DFT results

Crystal; Symmetry; System; Method; Theoretical band gap [eV]
MgCdTeSe; No. 8; periodic 4/4 multilayer; AM05; 0.00
Sc2InAlN4; No. 6; +1.5% (010) biaxial strain; HSE; 2.90
Ca3Mg; No. 63; uniaxial strain ∥ [001]: -0.75%; r²SCAN; 0.00
LiTlS; P3m1; +3.38% shear strain between [0001] and [1-100]; HSE; 1.88
MgSbTe2Cl; No. 12; -; HSE; 1.87
Ag2AlTe3(010) surface; No. 9; 6.6-Å-thick slab; HISS; 0.00
Pb2CdTeO6; No. 15; -; HSE; 3.21
C18H14O2; No. 2; -; HSE; 2.79